Simulation summary

| Crystal | Symmetry | System | Theory | Result |
|---|---|---|---|---|
| BaLaAgSe2S | Cmcm | at 600 K | r²SCAN+rVV10 | 50% quantile of the κL-weighted phonon frequency distribution for a 100 nm grain size 44 1/cm; 90% quantile of the κL-weighted phonon frequency distribution for a 100 nm grain size 114 1/cm |
| PdAuSn4 | P4/mmm | - | r²SCAN | c-axis resistivity–mean free path product 10.84 10⁻¹⁶ Ω m² |